Calculated properties

Compound & Space group & Theory & Result \\
\hline
C7H3AgN2O6 & P21/c & r2SCAN+rVV10 & band gap pressure coefficient -113 meV/GPa; calculated ∂E$_{g}$/∂(ln V) 2.26 eV; calculated direct-gap volume deformation potential a$_{V}$ 2.19 eV; bulk modulus (K) 20.1 GPa \\
Ba3Al2As4 & C2/c & r2SCAN+rVV10 & band gap pressure coefficient -43.6 meV/GPa; calculated ∂E$_{g}$/∂(ln V) 1.94 eV; calculated direct-gap volume deformation potential a$_{V}$ 1.94 eV; bulk modulus (K) 44.3 GPa \\
monoclinic SrSnO$_{3}$ & No. 14 & r2SCAN & band gap pressure coefficient 48.5 meV/GPa; calculated ∂E$_{g}$/∂(ln V) -5.90 eV; calculated direct-gap volume deformation potential a$_{V}$ -6.32 eV; bulk modulus (K) 122 GPa \\
triclinic AgRhF$_{6}$ & No. 2 & r2SCAN & band gap pressure coefficient -0.2 meV/GPa; calculated ∂E$_{g}$/∂(ln V) 0.01 eV; calculated direct-gap volume deformation potential a$_{V}$ -0.20 eV; volume dependence of the magnetic moment, ∂ln m/∂ln V -0.01; bulk modulus (K) 28.3 GPa \\
BaCaCuF7 & P21/c & r2SCAN & band gap pressure coefficient -18.2 meV/GPa; calculated ∂E$_{g}$/∂(ln V) 1.07 eV; calculated direct-gap volume deformation potential a$_{V}$ 0.68 eV; volume dependence of the magnetic moment, ∂ln m/∂ln V 0.04; bulk modulus (K) 59.0 GPa \\